Within r2SCAN+rVV10, Sc₅Fe (C2/m) is found to have a volume of the unit cell (Z = 2) of 256.8 Å³.

SnSi3C2Ge2 (Cmm2) was studied in GFN1-xTB (tight binding), where its unit-cell volume equals 260.7 Å³, its number of formula units Z equals 2 and its volume per atom equals 16.29 Å³.

Within DFT (LDA), BaAu₄S₆ (R3̄m) is found to have a conventional cell volume (hexagonal axes) of 1017 Å³ and a number of atoms in the cell of 33.

phenacite-type germanium(IV) nitride was studied in DFT (PBEsol), where its volume of the conventional unit cell (14 atoms) equals 173.0 Å³ and its volume per atom equals 12.36 Å³.